{"compound": "Li2FeSiO4 (lithium iron orthosilicate)", "space_group": "Pc", "method": "r²SCAN+U", "volume of the unit cell (Z = 2) [Å³]": 166.7}
{"compound": "Sc3HfZn4", "space_group": "P4/mmm", "method": "MACE-MPA-0 (machine-learned potential)", "volume of the conventional unit cell (8 atoms) [Å³]": 147.1}
{"compound": "Al3AgTi4", "space_group": "Pmmm", "method": "PBEsol", "volume of the conventional unit cell [Å³]": 127.3, "number of formula units Z": 1}
{"compound": "Al3As2Sb", "space_group": "Imm2", "method": "PBE", "volume of the unit cell [Å³]": 306.7, "number of atoms in the cell": 12}
{"compound": "AlTiN", "space_group": "P63/mmc", "method": "r2SCAN", "conventional cell volume (12 atoms) [Å³]": 137.0}
{"compound": "Sc3C2", "space_group": "C2/m", "method": "HSE06", "unit cell volume (Z = 2) [Å³]": 167.1}
{"compound": "FeAl2Mg2S6", "space_group": "C2/m", "method": "BEEF-vdW", "remark": "doubtful: the cell isn't fully relaxed", "unit cell volume [Å³]": 394.8, "number of formula units Z": 2}
{"compound": "Mn2SrO5", "space_group": "Cmmm", "method": "r²SCAN+U", "unit-cell volume (16 atoms) [Å³]": 168.0}
{"compound": "τ-Co21V2B6", "method": "PBE", "cell volume V (116 atoms) [Å³]": 1124}
{"compound": "Ti2CSb", "space_group": "P63/mmc", "method": "TM", "unit cell volume (Z = 2) [Å³]": 117.2}
{"compound": "GaInNAs", "space_group": "P3m1", "method": "PBE", "unit cell volume [Å³]": 78.71, "number of atoms in the cell": 4, "volume per atom [Å³]": 19.68}
{"compound": "Ag2CuAl", "space_group": "I-4m2", "method": "PET-MAD-S 1.6 (machine-learned potential)", "conventional cell volume [Å³]": 120.7, "number of atoms in the cell": 8, "volume per atom [Å³]": 15.08}